Calculated properties

Task: estimate the r2SCAN result for YPtSi [I41md].
Answer: states at Fermi level with spin-orbit coupling 0.53 per eV per atom and cohesive energy with spin-orbit coupling 5.90 eV/atom

Q: What does r2SCAN give for LaIrCuSi2 [I-4m2]?
A: The states at Fermi level with spin-orbit coupling is 0.44 per eV per atom and the cohesive energy with spin-orbit coupling is 5.47 eV/atom.

Task: estimate the r2SCAN result for Sc2Pt3Cu4 [C2/m].
Answer: states at Fermi level with spin-orbit coupling 0.43 per eV per atom and cohesive energy with spin-orbit coupling 4.94 eV/atom

Q: What does r2SCAN give for ZrWCr [Imma]?
A: The states at Fermi level with spin-orbit coupling is 0.51 per eV per atom and the cohesive energy with spin-orbit coupling is 5.53 eV/atom.

Task: estimate the r2SCAN result for Ti3Nb2Pt [Cmmm].
Answer: states at Fermi level with spin-orbit coupling 1.06 per eV per atom and cohesive energy with spin-orbit coupling 5.67 eV/atom

Task: estimate the r²SCAN+rVV10 result for La4BiCl5 [C2/m].
Answer: states at Fermi level with spin-orbit coupling 0.43 per eV per atom

Task: estimate the r2SCAN result for Ir2CuZn5 [I4/mmm].
Answer: states at Fermi level with spin-orbit coupling 0.31 per eV per atom and cohesive energy with spin-orbit coupling 3.22 eV/atom

Q: What does r²SCAN+rVV10 give for YSnBi2 [P4/mmm]?
A: The states at Fermi level with spin-orbit coupling is 0.48 per eV per atom.

Task: estimate the r²SCAN+rVV10 result for Cu2HgI5 [P1].
Answer: states at Fermi level with spin-orbit coupling 0.49 per eV per atom

Task: estimate the r2SCAN result for Au2InSb [R-3m].
Answer: states at Fermi level with spin-orbit coupling 0.46 per eV per atom

Q: What does r2SCAN give for Sc2Hf4In3N3 [C2/c]?
A: The states at Fermi level with spin-orbit coupling is 0.26 per eV per atom.

Q: What does r2SCAN give for Sr2Pt3InGa4 [P-4m2]?
A: The states at Fermi level with spin-orbit coupling is 0.45 per eV per atom.

Task: estimate the r2SCAN result for Sc2NiPt2Zn [Ibam].
Answer: states at Fermi level with spin-orbit coupling 0.38 per eV per atom and cohesive energy with spin-orbit coupling 4.93 eV/atom

Q: What does r2SCAN give for Y5ZrPt6 [Immm]?
A: The states at Fermi level with spin-orbit coupling is 0.64 per eV per atom and the cohesive energy with spin-orbit coupling is 5.94 eV/atom.

Q: What does r2SCAN give for Ti2AuGa [P4/mmm]?
A: The states at Fermi level with spin-orbit coupling is 0.55 per eV per atom.

Q: What does r2SCAN give for Zr3Pt3In2Al [Amm2]?
A: The states at Fermi level with spin-orbit coupling is 0.24 per eV per atom.